## rhombohedral MoO6V3 [R3, rhombohedral]
DFT-HSE06 results
cell volume (hexagonal axes, 30 atoms): 312.0 Å³